Calculated properties

According to r²SCAN + SOC, p-type transport in N8 Si5 Sr2 (space group Pmn21, #31) has a 900 K Seebeck coefficient when doped to 1e+18 carriers per cubic centimeter of 764 μV/K, a 900 K Seebeck coefficient when doped to 1e+19 carriers per cubic centimeter of 566 μV/K, a 900 K Seebeck coefficient when doped to 1e+20 carriers per cubic centimeter of 368 μV/K and a 900 K Seebeck coefficient when doped to 1e+21 carriers per cubic centimeter of 178 μV/K. According to r²SCAN+U, Cr1 Na4 O8 V3 (space group C2/m, #12) has a formation energy relative to the convex hull of 5 meV atom⁻¹ and a density ρ of 4.24 g/cc. At the r2SCAN meta-GGA level, As2 Cl1 O10 Y5 (space group C2/m, #12) shows a 2p orbital population per O atom (occupied states) of 4.9, a band center ε_2p − E_VBM of occupied O states of -2.79 eV, a 3p orbital population per Cl atom (occupied states) of 5.5 and a band center ε_3p − E_VBM of occupied Cl states of -2.24 eV. According to r²SCAN+U, Am1 O15 Sr4 Ti5 (space group C2/m, #12) has an average volume of strontium atoms by Bader partitioning of 15.6 Å³, an average volume of americium atoms by Bader partitioning of 18.2 Å³, an average volume of titanium atoms by Bader partitioning of 6.6 Å³ and an average volume of oxygen atoms by Bader partitioning of 12.4 Å³. At the PET-OMat-S (machine-learned potential) level, Ge1 O4 V1 (space group I-4, #82) (under uniaxial strain of -1% in the [001] direction) shows a lowest optical phonon frequency at Γ (imaginary shown as negative) of 119.1 cm^-1. At the r2SCAN meta-GGA level, RhPtAl2 (space group P4/mmm) shows a R at λ = 450 nm of 39 %, a R at λ = 550 nm of 46 %, a R at λ = 633 nm of 56 % and a R at λ = 650 nm of 58 %. At the r2SCAN meta-GGA level, Au1 Hf1 Pd1 (space group P4/nmm, #129) shows a heat of formation of -0.79 eV atom⁻¹. According to DFT (PBEsol), RbCO3 (space group R-3c) (-1.2% biaxial strain in the (11-20) plane) has a lowest optical phonon frequency at Γ (imaginary shown as negative) of 32.53 cm^-1. At the DFT (PBEsol) level, Ru3Ga (space group Fm-3m) shows a heat of formation of 0.13 eV atom⁻¹. According to r2SCAN meta-GGA, Ag1 Mg1 Rh1 Y1 (space group F-43m, #216) has a volume of 19.2 Å³/atom. At the r2SCAN meta-GGA level, perovskite MnVO3 (space group Pnma) shows a volume of 9.8 Å³/atom. At the r²SCAN+rVV10 shifted to the HSE06 gap level, Br7 Se1 Ta3 (space group P3m1, #156) shows a n(0) of 2.59, an ion-clamped dielectric constant of 6.73, a n at 589 nm of 2.47, a birefringence in the long-wavelength limit of 0.312, a birefringence at a wavelength of 589 nm of 0.434 and a direct absorption onset at α = 1 μm⁻¹ of 1.52 eV. According to r²SCAN0, GaBAs2 (space group R3m) has a calculated band gap Eg of 1.83 eV. At the r2SCAN meta-GGA level, Zr4AuInN2 (space group P-6m2) shows a bulk resistivity times mean free path along the axis where the product is largest of 39.4 ×10⁻¹⁶ Ω m². At the r2SCAN meta-GGA level, CsBe4P3 (space group P4/mmm) (+1% uniaxial strain along [100]) shows a calculated band gap Eg of 1.11 eV. At the r2SCAN meta-GGA level, Al4 N3 P1 (space group Pm, #6) ((001) in-plane biaxial strain of +3%, no out-of-plane cell relaxation) shows a strain energy of 24.75 meV atom⁻¹ and an average in-plane stress (tensile positive) of 9.983 GPa. According to r²SCAN+rVV10, Im-3m Li(100)/Fm-3m TaN(100) has a work of separation of 1.59 J m⁻², a minimum interfacial distance of 1.93 Å and a contact potential difference Φ(Li) − Φ(TaN) of -0.0894 eV. According to r²SCAN+rVV10, ordered Ba2Te0.5Se0.5At (space group P2/m, #10) has a DOS at EF with SOC of 0.52 per eV per atom. According to r2SCAN meta-GGA, MgZr4(PO4)6 (space group Pc) has a 4d orbital population per Zr atom (occupied states) of 1.7, a band center ε_4d − E_VBM of occupied Zr states of -3.84 eV, a 3p orbital population per P atom (occupied states) of 1.0, a band center ε_3p − E_VBM of occupied P states of -5.01 eV, a 2p orbital population per O atom (occupied states) of 5.0 and a band center ε_2p − E_VBM of occupied O states of -2.70 eV. According to r²SCAN shifted to the HSE06 gap, Al2AmCmO6 (space group Imm2, #44) has an index of refraction for a-polarized light (589 nm) of 2.09, a refractive index at 589 nm for light polarized along b of 2.20 and a refractive index n in the crystallographic c direction at λ = 589 nm of 2.11. At the r²SCAN+rVV10 level, Mn1 P2 Rb1 S7 (space group C2, #5) shows a nearest-neighbour P–S distance of 2.00 Å, a nearest-neighbour Mn–S distance of 2.36 Å and a nearest-neighbour Rb–S distance of 3.38 Å. At the r2SCAN meta-GGA level, Cu4 Sc1 Zn8 (space group I4/mmm, #139) shows a net magnetization of 0.00 μB per atom. According to r2SCAN meta-GGA, the (10-11) surface plane of B2 Ir6 Sn5 (space group P-62m, #189) (Ir2SnB termination above Sn) has an electron work function of 4.63 eV. At the r2SCAN meta-GGA level, Bi1 F6 Mg1 (space group R-3, #148) shows a ratio of bulk to shear moduli (K/G) of 0.94, a longitudinal speed of sound of 3.25 km s⁻¹, a transverse sound velocity of 2.16 km s⁻¹, an average elastic wave velocity vm of 2.36 km s⁻¹, a characteristic Debye temperature Θ of 290 K and an amorphous limit of the lattice thermal conductivity of 0.72 W/(m·K).